Calculated properties

Q: What does r²SCAN give for TiV2Se4 (C2/m, #12)?
A: The θCW is -418 K.

Task: estimate the r²SCAN result for Na2AuF6 (P21/c).
Answer: θCW -0.82 K

Task: estimate the r²SCAN result for RbCr3Se3 (P6_3/m, #176).
Answer: θCW -1460 K, maximum magnon propagation speed 74 km/s and magnon velocity (minimum) 9.7 km/s

Task: estimate the r²SCAN result for Zr2CoN (Cmcm, #63).
Answer: θCW 300 K

Q: What does r2SCAN+U give for EuPt2Si2 (P4/nmm, #129)?
A: The θCW is -22 K.

Task: estimate the r2SCAN+U result for Sr3Hf2VO9 (C2/m, #12).
Answer: θCW -25 K

Q: What does r2SCAN+U give for Ca2LaMoO6 (P2_1/c, #14)?
A: The θCW is 7.2 K.

Task: estimate the r2SCAN+rVV10 result for C6H8GdNO9S (P-1, #2).
Answer: θCW 0.61 K

Task: estimate the r²SCAN result for Ag3SiF8 (C222, #21).
Answer: θCW 138 K

Task: estimate the r2SCAN+U result for CaMnTeO6 (P312).
Answer: θCW -7.6 K

Q: What does r2SCAN+rVV10 give for Rb2GdScS4 (P-3m1, #164)?
A: The θCW is -8.7 K.

Task: estimate the r2SCAN+U result for MgV5O12 (P1).
Answer: θCW 125 K

Q: What does r²SCAN give for KMnBi (P4/nmm)?
A: The θCW is -1150 K and the energy width of the spin-wave spectrum is 82 meV.

Task: estimate the r2SCAN+U result for CoFeTa4O12 (Cmmm).
Answer: θCW -7.9 K

Task: estimate the r2SCAN+U result for CaZnNiF6 (P4_2nm, #102).
Answer: θCW -1.8 K

Task: estimate the r2SCAN+rVV10 result for C4H4BrCuO4PS (P2_1/c, #14).
Answer: θCW -0.22 K